DFT results

We ran rev-vdW-DF2 on SnNiCuIn (Pmn21, #31) and found that its unit-cell volume is 139.7 Å³ and its number of atoms in the cell is 8.